Computed values

Ti3C2P (P63/mmc) by PBEsol → phonon-limited resistivity at 300 K 30.6 μΩ cm
(10-10)-oriented MnHfSb2 surface (P-3m1), 10.3 Å thick film by r2SCAN (remark: doubtful: it includes the strain energy of another functional's geometry) → surface energy 0.89 J/m2